Calculated properties

## C$_7$H$_5$NO$_5$Sr in P$\bar{1}$
hybrid DFT (HSE06) results
calculated band-gap energy: 4.27 eV

## TiSrSi$_2$O$_7$ in Cmcm
GW (G₀W₀@r2SCAN) results
calculated band-gap energy: 7.14 eV

## NiZr2Se4 in Cm
DFT (r2SCAN) results
calculated band-gap energy: 0.00 eV

## Pd$_3$RhAs$_8$ in R$\bar{3}$, (0001) face, 10.4 Å thick layer
hybrid DFT (HSE06) results
calculated band-gap energy: 0.00 eV

## BaSrZnP2 in Cmc21
hybrid DFT (HSE06) results
calculated band-gap energy: 1.28 eV

## Au$_7$Pd$_4$ in P$\bar{1}$, (100) face, 9.6 Å thick layer
DFT (LDA) results
calculated band-gap energy: 0.00 eV

## BaAuHF$_6$ in P$\bar{1}$
hybrid DFT (HSE06) results
calculated band-gap energy: 4.74 eV

## FeMnO$_4$ in P2/c
hybrid DFT (HSE06) results
calculated band-gap energy: 0.00 eV

## SmV$_2$O$_9$I in Pbcm
hybrid DFT (HSE06) results
remark: 4f levels left out
calculated band-gap energy: 3.85 eV

## Pb$_{0.933}$Ge$_{0.067}$Se in Fm$\bar{3}$m, randomly substituted solid solution
hybrid DFT (HSE06) results
calculated band-gap energy: 0.82 eV

## Pr$_2$LiNaTe$_4$ in P2/m
hybrid DFT (HSE06) results
remark: 4f levels left out
calculated band-gap energy: 1.53 eV

## Rb2Fe2O3 in Cm
r2SCAN+U results
calculated band-gap energy: 2.32 eV

## ZrHfSi$_2$ in Pmc2$_1$
hybrid DFT (HSE06) results
calculated band-gap energy: 0.00 eV

## kesterite-type SnZnCu$_2$S$_4$, under uniaxial strain of +3% in the [001] direction
HSE12s results
calculated band-gap energy: 1.72 eV

## InPd$_2$Th$_2$ in P4/mbm, (100) face, 11.7 Å thick layer
hybrid DFT (HSE06) results
calculated band-gap energy: 0.00 eV

## TiMnS$_4$ in C2/m
hybrid DFT (HSE06) results
calculated band-gap energy: 0.31 eV